First-principles data

Ho4Se3(01-15) slab (R-3m) / r2SCAN+rVV10 / work function 2.97 eV
LaYNiPd(100) slab (Amm2), outermost layer LaNi, subsurface YPd / r2SCAN / work function 2.80 eV
LiSc2S3(10-13) slab (P-3m1) / r2SCAN / work function 3.23 eV
AgGeSiP3(100) slab (Cm), outermost layer P, subsurface Ge / r2SCAN / work function 4.96 eV
NiPt(100) slab (C2/m), outermost layer Pt, subsurface Ni / r2SCAN / work function 5.24 eV
Pd3RhSe4(001) slab (P2/m) / r2SCAN / work function 5.06 eV
BaZnGa(010) slab (Pnma), 7.3 Å film / r2SCAN / work function 2.79 eV
Zr5Te6(11-21) slab (P-3m1) / PBEsol / work function 4.02 eV